First-principles data

## Cu4TiAs2P2 (R-3m, no. 166)
r2SCAN+rVV10 results
volume of the conventional unit cell (hexagonal axes): 408.8 Å³
number of formula units Z: 3

## Ga3In3Zn2Sr2 (C2, no. 5)
DFT (PBEsol) results
volume of the conventional unit cell: 456.1 Å³
number of atoms in the cell: 20
volume per atom: 22.81 Å³

## PtAlSi (F-43m)
DFT (r2SCAN) results
volume of the conventional unit cell (Z = 4): 194.6 Å³

## SnHfSe3 (R3m, no. 160)
rev-vdW-DF2 results
volume of the conventional unit cell (hexagonal axes): 400.8 Å³
number of formula units Z: 3

## CrCl (Fm-3m, no. 225)
r2SCAN+U results
volume of the conventional unit cell: 162.7 Å³
number of atoms in the cell: 8
volume per atom: 20.34 Å³

## LuGaAl2O6 (R3)
DFT (PBE) results
volume of the conventional unit cell (hexagonal axes): 308.3 Å³
number of formula units Z: 3

## HgCd3S3Te (Pc, no. 7)
HISS results
volume of the conventional unit cell: 436.6 Å³
number of formula units Z: 2

## Al5CrO12H6 (Pm, no. 6)
r2SCAN+U results
volume of the conventional unit cell (Z = 1): 172.6 Å³

## Al4Ga2LuP7 (Imm2, no. 44)
DFT (r2SCAN) results
volume of the conventional unit cell: 603.0 Å³
number of formula units Z: 2

## SnSiO4 (P-421m, no. 113)
DFT (PBE) results
volume of the conventional unit cell: 122.4 Å³
number of atoms in the cell: 12

## In4P2NSb (R3m)
WC results
volume of the conventional unit cell (hexagonal axes, Z = 3): 607.2 Å³

## Sn3CuRu2Mg3 (P-62m, no. 189)
DFT (r2SCAN) results
volume of the conventional unit cell (9 atoms): 156.7 Å³
volume per atom: 17.41 Å³

## ZnCo3YB (P6/mmm, no. 191)
DFT (r2SCAN) results
volume of the conventional unit cell (Z = 2): 152.4 Å³

## Hf3Ge2 (P4/mbm, no. 127)
optB86b-vdW results
volume of the conventional unit cell: 185.7 Å³
number of atoms in the cell: 10

## CdYCsN2 (P222, no. 16)
optB88-vdW results
volume of the conventional unit cell: 256.6 Å³
number of atoms in the cell: 10

## PdWP2 (P63/mmc)
DFT (PBEsol) results
volume of the conventional unit cell (8 atoms): 118.4 Å³

## PbRb2Ge2Se4 (C2/m, no. 12)
PET-OMat-S (machine-learned potential) results
volume of the conventional unit cell: 565.3 Å³
number of formula units Z: 2
volume per atom: 31.41 Å³

## Ti4O (Pmmm, no. 47)
DFT (r2SCAN) results
volume of the conventional unit cell: 211.6 Å³
number of formula units Z: 3

## Li2PSe3 (P-31m, no. 162)
DFT (PBE) results
volume of the conventional unit cell (12 atoms): 249.8 Å³

## AlIn2AsSe3 (Cm, no. 8)
HSE06+D3 results
volume of the conventional unit cell: 366.7 Å³
number of formula units Z: 2

## Al3GaAs4 (P-43m)
PET-OMat-S+D3(BJ) (machine-learned potential) results
volume of the conventional unit cell: 182.6 Å³
number of formula units Z: 1
volume per atom: 22.82 Å³

## V2SiO5 (P-1)
DFT (r2SCAN) results
volume of the conventional unit cell (Z = 4): 330.9 Å³

## GaInSe2 (P-3m1, no. 164)
PBE+D3(BJ) results
volume of the conventional unit cell: 214.8 Å³
number of formula units Z: 2

## HfTi2N3 (P-3m1)
DFT (r2SCAN) results
volume of the conventional unit cell: 61.44 Å³
number of atoms in the cell: 6